Formula & Space group & Method & Photon-energy span of the hyperbolic band [eV] & C* & CIE 1976 lightness (L*) & a* (CIE 1976 L*a*b*) & b* & Plasma energy (minimum over polarisation directions) [eV] \\
\hline
Y3MnCo8 & R3m, rhombohedral & r2SCAN & 0.00 & 2 & 81 & -1 & 2 & 2.44 \\
TiW6Re3 & R-3m, rhombohedral & r2SCAN & 0.00 & 2 & 77 & 0.00 & -2 & 3.58 \\
Tm2Au2Sn & P4_2/mnm, tetragonal & r2SCAN & 0.00 & 3.8 & 83 & -3 & 3 & 2.82 \\
SnBi8Se & Imm2 & r²SCAN+rVV10 & 0.07 & 1 & 91 & -1 & 0.0 & 0.90 \\